Ga3Ni2Sc2 [C2/m] / r2SCAN / magnitude of the Ni quadrupole coupling constant 9.20 MHz / position of the highest-frequency peak in the nickel NQR spectrum 4.81 MHz
RhCu2SeS2 [C2/m] / r2SCAN / E_f -0.31 eV/atom
AlP(100) [F-43m] on top of ZnAs2(100) [P2_1/c] / r2SCAN+rVV10 with HSE06 band edges / valence band offset ΔE_v (positive if lower in ZnAs2) -0.89 eV / conduction band offset ΔE_c (positive if lower in ZnAs2) 0.50 eV
Al2ZnS4 [P-42m] / MACE-MPA-0 (machine-learned potential) (remark: without LO-TO splitting) / highest Γ-point phonon frequency 447 cm⁻¹
C18H8N5S2 [P2_1/m] / r2SCAN+rVV10 / orbital-resolved DOS at E_F for C 2p (eV⁻¹ per C atom) 0.094 / orbital-resolved DOS at E_F for H 1s (eV⁻¹ per H atom) 0.001 / orbital-resolved DOS at E_F for N 2p (eV⁻¹ per N atom) 0.24 / orbital-resolved DOS at E_F for S 3p (eV⁻¹ per S atom) 0.42
SrGeTe2 [R-3m], on the lattice of CaGeTe2 / HSE06 / calculated energy band gap 2.06 eV
AlInMgF6 [P312], holes / r2SCAN+SOC / Seebeck coefficient (1e+18 cm⁻³ doping, 900 K) 775 uV/K / Seebeck coefficient (1e+19 cm⁻³ doping, 900 K) 577 uV/K / Seebeck coefficient (1e+20 cm⁻³ doping, 900 K) 380 uV/K / Seebeck coefficient (1e+21 cm⁻³ doping, 900 K) 190 uV/K
La6Sb3AsSe2 [C2/m] / r2SCAN+rVV10 / shortest La–As bond length 3.08 Å / shortest La–Se bond length 3.12 Å / shortest La–Sb bond length 3.19 Å
Mo3HfN4 [I4/mmm] / PBEsol / density of states within about 0.2 eV of the Fermi energy 0.636 states/eV per atom
HoRuGa3 [Pm-3m] / r2SCAN / unscreened free-carrier plasma energy ħω_p 3.59 eV / energy of the lowest-lying plasmon 16.91 eV / absorptance averaged over the solar spectrum in the opaque limit 46 % / light transmittance τ_v of a 10 nm layer 20 % / avg. Im ε_inter for λ from 800 to 2500 nm 22
Ga2BaGeS6 [P1] / r2SCAN (remark: signs depend on the cell's orientation) / electro-optic coefficient r62 -1.98 pm/V / electro-optic coefficient r61 1.94 pm/V / electro-optic coefficient r32 -1.90 pm/V / electro-optic coefficient r51 -1.07 pm/V / electro-optic coefficient r23 1.05 pm/V / electro-optic coefficient r42 1.01 pm/V
CoPd2Sc [P4/mmm] / MS2 / volume 15.0 Å³ per atom
MoFeGe [F-43m] / r2SCAN / Mo RMS displacement per axis at 0 K 0.031 Å / Fe RMS displacement per axis at 0 K 0.035 Å / Ge RMS displacement per axis at 0 K 0.035 Å
ordered Mg0.5Cd0.25Zn0.25S [Cm] / r2SCAN / volume 22.5 Å³ per atom
Li5PO5 [C2/m] / RPA@r2SCAN / E_f -2.17 eV/atom
CdZnO2 [Pna21] / r2SCAN shifted to the HSE06 gap / calculated optical absorption onset relative to E_g 0.01 eV / direct absorption onset at α = 10 μm⁻¹ 2.14 eV / α_dir(589 nm) 9.8 per μm / ideal solar cell efficiency for a 0.5 μm thick absorber with direct absorption only 30.0 %